Calculated properties

According to DFT (r2SCAN), SrCa2FeH8 (P-3m1, trigonal) has an energy above hull of 62 meV/atom, a cohesive energy of 3.00 eV/atom and a density of 2.80 g/cm³.
According to r2SCAN+U, Ca2Mn2O5 (Pbam, orthorhombic) has an energy above hull of 33 meV/atom and a density of 4.35 g/cm³.
According to r2SCAN+U, NiInAtO6 (P42nm) has an energy above hull of 82 meV/atom, a density of 7.24 g/cm³ and a formation energy with spin-orbit coupling of -0.840 eV/atom.
According to DFT (r2SCAN), KNaAl2O(AsO4)2 (Pnma) has an energy above hull of 9 meV/atom, a cohesive energy of 4.94 eV/atom and a density of 3.53 g/cm³.
According to r2SCAN+rVV10, C15H12BrN3O (P-1) has an energy above hull of 286 meV/atom, a cohesive energy of 5.09 eV/atom and a density of 1.76 g/cm³.
At the r2SCAN+rVV10 level, C22H24O2 (P-1) shows an energy above hull of 121 meV/atom, a cohesive energy of 4.97 eV/atom and a density of 1.30 g/cm³.
According to r2SCAN+rVV10, La3BiS6 (Cmc21) has an energy above hull of 52 meV/atom, a cohesive energy of 5.34 eV/atom, a density of 4.98 g/cm³ and a formation energy with spin-orbit coupling of -1.941 eV/atom.
According to r2SCAN+rVV10, Na2SrP2S6·8H2O (C2/c, monoclinic) has an energy above hull of 15 meV/atom, a cohesive energy of 3.68 eV/atom and a density of 2.04 g/cm³.
According to r2SCAN+rVV10, K2TlRhBr6 (R-3, rhombohedral) has an energy above hull of 43 meV/atom, a cohesive energy of 3.06 eV/atom, a density of 4.50 g/cm³ and a formation energy with spin-orbit coupling of -1.150 eV/atom.
According to r2SCAN+rVV10, CsNaNbCl6 (P-31c, trigonal) has an energy above hull of 72 meV/atom, a cohesive energy of 3.72 eV/atom and a density of 2.55 g/cm³.
At the r2SCAN+rVV10 level, C18H36Cl4N8O6Pt (P-1, triclinic) shows an energy above hull of 299 meV/atom, a cohesive energy of 4.23 eV/atom, a density of 1.85 g/cm³ and a formation energy with spin-orbit coupling of -0.263 eV/atom.
At the DFT (r2SCAN) level, KNa3In9 (Cmce, orthorhombic) shows an energy above hull of 0.0 meV/atom, a cohesive energy of 2.25 eV/atom and a density of 5.21 g/cm³.
At the DFT (r2SCAN) level, RbK3(NO3)4 (R32) shows an energy above hull of 31 meV/atom, a cohesive energy of 3.85 eV/atom and a density of 2.09 g/cm³.
According to DFT (r2SCAN), Ag5BiSe4 (Immm, orthorhombic) has an energy above hull of 65 meV/atom, a cohesive energy of 2.82 eV/atom, a density of 7.31 g/cm³ and a formation energy with spin-orbit coupling of -0.117 eV/atom.
At the DFT (r2SCAN) level, K2Co2PdSe4 (Fmmm, orthorhombic) shows an energy above hull of 66 meV/atom, a cohesive energy of 3.50 eV/atom and a density of 4.69 g/cm³.
At the r2SCAN+rVV10 level, Ba3AsOCl (P21/m, monoclinic) shows an energy above hull of 62 meV/atom, a cohesive energy of 4.56 eV/atom and a density of 4.71 g/cm³.
At the DFT (r2SCAN) level, LaAgZnAs2 (P3m1, trigonal) shows an energy above hull of 23 meV/atom, a cohesive energy of 3.62 eV/atom and a density of 6.72 g/cm³.
At the r2SCAN+rVV10 level, RbGdP2Se6 (P21) shows an energy above hull of 0.0 meV/atom, a cohesive energy of 3.79 eV/atom and a density of 4.72 g/cm³.
According to DFT (r2SCAN), CdZnO2 (Cm) has an energy above hull of 95 meV/atom, a cohesive energy of 3.41 eV/atom and a density of 6.89 g/cm³.
At the r2SCAN+rVV10 level, Ba6Rh2Cu (C2/m, monoclinic) shows an energy above hull of 63 meV/atom, a cohesive energy of 3.35 eV/atom and a density of 4.73 g/cm³.
According to r2SCAN+rVV10, C13H13F3O3S (Cc, monoclinic) has an energy above hull of 268 meV/atom, a cohesive energy of 4.78 eV/atom and a density of 1.53 g/cm³.
According to r2SCAN+rVV10, CuPO3 (Pbcm, orthorhombic) has an energy above hull of 154 meV/atom, a cohesive energy of 4.90 eV/atom and a density of 3.74 g/cm³.
At the r2SCAN+rVV10 level, K5PdAuO2 (P4/mmm, tetragonal) shows an energy above hull of 95 meV/atom, a cohesive energy of 2.87 eV/atom, a density of 3.54 g/cm³ and a formation energy with spin-orbit coupling of -0.788 eV/atom.
According to DFT (r2SCAN), K2NaRhH6 (P-3m1, trigonal) has an energy above hull of 1 meV/atom, a cohesive energy of 2.64 eV/atom and a density of 2.11 g/cm³.
According to DFT (r2SCAN), LiPbLuSe3 (C2/m, monoclinic) has an energy above hull of 50 meV/atom, a cohesive energy of 4.16 eV/atom, a density of 7.03 g/cm³ and a formation energy with spin-orbit coupling of -1.404 eV/atom.
According to DFT (r2SCAN), calcite (calcium carbonate) has an energy above hull of 0.0 meV/atom, a cohesive energy of 6.08 eV/atom and a density of 2.71 g/cm³. Measurements on it find a cohesive energy of 5.916 eV per atom and a density of 2.71 g/cm³ (trigonal (marble)).
According to r2SCAN+rVV10, C34H32N2S2 (P-1, triclinic) has an energy above hull of 207 meV/atom, a cohesive energy of 5.00 eV/atom and a density of 1.34 g/cm³.
At the r2SCAN+U level, CrTiF6 (I4/mmm, tetragonal) shows an energy above hull of 78 meV/atom and a density of 2.86 g/cm³.
At the DFT (r2SCAN) level, CmAlH6 (R-3m) shows an energy above hull of 4 meV/atom, a cohesive energy of 3.01 eV/atom, a density of 6.57 g/cm³, a net moment of 0.00 μB per formula unit and a formation energy with spin-orbit coupling of -0.327 eV/atom.
According to DFT (r2SCAN), RaSrCaSeO6 (F-43m, cubic) has an energy above hull of 35 meV/atom, a cohesive energy of 4.80 eV/atom, a density of 6.41 g/cm³ and a formation energy with spin-orbit coupling of -2.308 eV/atom.
At the DFT (r2SCAN) level, MgBeB14 (Imma, orthorhombic) shows an energy above hull of 0.0 meV/atom, a cohesive energy of 5.91 eV/atom and a density of 2.58 g/cm³.
At the r2SCAN+U level, Ba2CoF6 (Cmce, orthorhombic) shows an energy above hull of 30 meV/atom and a density of 4.92 g/cm³.